First-principles data

According to r²SCAN+rVV10, K2Yb2BiAs (#99) has an absolute value of the nuclear quadrupole coupling constant of arsenic of 21.7 MHz and a highest As NQR frequency of 10.8 MHz.
According to r²SCAN+U, CuTaO3F (#2) has an absolute value of the nuclear quadrupole coupling constant of tantalum of 1063 MHz, a highest Ta NQR frequency of 226 MHz, a principal EFG component V_zz at the F site of 8.29 ×10²¹ V/m² and a (V_xx − V_yy)/V_zz at the F site of 0.71.
At the r²SCAN+U level, NiV2O4(SeO3)2 (#2) shows an absolute value of the nuclear quadrupole coupling constant of vanadium of 6.06 MHz, a highest V NQR frequency of 1.21 MHz, a principal EFG component V_zz at the Se site of -38.1 ×10²¹ V/m² and a (V_xx − V_yy)/V_zz at the Se site of 0.24.
According to r²SCAN, Mg2TiAl5 (#139) has an absolute value of the nuclear quadrupole coupling constant of titanium of 15.0 MHz and a highest Ti NQR frequency of 3.21 MHz.
According to r²SCAN+rVV10, VOF3 (#14) has an absolute value of the nuclear quadrupole coupling constant of oxygen of 1.43 MHz and a highest O NQR frequency of 0.389 MHz.
At the r²SCAN level, Ca8PdIn2 (#12) shows an absolute value of the nuclear quadrupole coupling constant of indium of 150 MHz and a highest In NQR frequency of 24.8 MHz.
According to r²SCAN, CsRb2AsF6 (#14) has an absolute value of the nuclear quadrupole coupling constant of rubidium of 10.6 MHz, a highest Rb NQR frequency of 6.03 MHz, a principal EFG component V_zz at the As site of 0.65 ×10²¹ V/m², a (V_xx − V_yy)/V_zz at the As site of 0.41, an absolute value of the nuclear quadrupole coupling constant of arsenic of 4.86 MHz and a highest As NQR frequency of 2.50 MHz.
According to r²SCAN, BaSrYNbO6 (#2) has an absolute value of the nuclear quadrupole coupling constant of strontium of 50.4 MHz and a highest Sr NQR frequency of 8.29 MHz.
According to r²SCAN, La3NiRu (#59) has an absolute value of the nuclear quadrupole coupling constant of ruthenium of 46.4 MHz and a highest Ru NQR frequency of 13.8 MHz.
According to r²SCAN, ordered Hf0.8Zr0.2C (#87) has an absolute value of the nuclear quadrupole coupling constant of zirconium of 3.14 MHz and a highest Zr NQR frequency of 0.942 MHz.
At the r²SCAN level, Sc2Mg2CuAgAu2 (#115) shows an absolute value of the nuclear quadrupole coupling constant of magnesium of 0.237 MHz and a highest Mg NQR frequency of 0.070 MHz.
At the r²SCAN level, Ba2In2Sn7 (#12) shows an absolute value of the nuclear quadrupole coupling constant of indium of 197 MHz and a highest In NQR frequency of 32.4 MHz.
According to r²SCAN+rVV10, RbGdZnS3 (Cmcm) has an absolute value of the nuclear quadrupole coupling constant of gadolinium of 241 MHz, a highest Gd NQR frequency of 123 MHz, a principal EFG component V_zz at the Zn site of -4.78 ×10²¹ V/m², a (V_xx − V_yy)/V_zz at the Zn site of 0.11, an absolute value of the nuclear quadrupole coupling constant of zinc of 14.1 MHz and a highest Zn NQR frequency of 4.22 MHz.
At the r²SCAN level, MgZr3Zn4 (#139) shows an absolute value of the nuclear quadrupole coupling constant of zinc of 6.32 MHz and a highest Zn NQR frequency of 1.79 MHz.
According to r²SCAN, ScIr2Ga (#123) has an absolute value of the nuclear quadrupole coupling constant of gallium of 9.34 MHz and a highest Ga NQR frequency of 4.67 MHz.
At the r²SCAN level, InNb2F11 (Ibam) shows an absolute value of the nuclear quadrupole coupling constant of niobium of 135 MHz and a highest Nb NQR frequency of 21.6 MHz.